Calculated properties

DFT (r2SCAN) gives ScMg5 (P4/mmm) an absorptive part of the interband relative permittivity at 3 eV of 5.8 and an absorptive part of the interband relative permittivity at 5 eV of 1.7.

DFT (r2SCAN) gives AuRuTa2 (Fm-3m, no. 225) (remark: the magnetic order is undecided) a maximum on-site magnetic moment of 0.75 μ_B, a Js of 0.00 T, a Fermi-level spin polarization magnitude of 0.00 % and a lowest energy among non-FM spin configurations, referenced to FM of -1 meV per magnetic atom.